Calculated properties

When CoYb2H5 [I4mm] is calculated with DFT-r2SCAN, the unit cell volume is 163.7 Å³, the number of atoms in the cell is 16 and the volume per atom is 10.23 Å³.

We ran PET-OMat-S (machine-learned potential) on Co3Mn [Pm-3m] and found that its conventional cell volume is 41.33 Å³ and its number of formula units Z is 1.

When VNi2CuS4 [P-42m] is calculated with DFT-r2SCAN, the cell volume is 147.6 Å³, the number of atoms in the cell is 8 and the volume per atom is 18.46 Å³.

We ran r2SCAN+rVV10 on BaSrNi2O6 [P-6m2] and found that its unit cell volume (10 atoms) is 123.9 Å³ and its volume per atom is 12.39 Å³.